DFT results

compound  symmetry  system  functional  result
MgRhAl11  C2/m  -  r²SCAN  real part of the dielectric function at 633 nm -27; imaginary dielectric function ε2(633 nm) 32
Bi2Mn2O7  I-42d  -  r2SCAN+U  volume per atom 12.0 Å³ per atom
Ca3CuIn3Si2  P31m  neutral Si vacancy (V_Si), 27-atom cell  PBEsol  average DOS within approximately ±0.4 eV of the Fermi level 0.307 states/eV per atom
RuPtSb6  C2/m  -  r2SCAN+rVV10  antimony 5p occupation number per atom 3.2; centroid of the occupied Sb 5p PDOS (EF = 0) -3.51 eV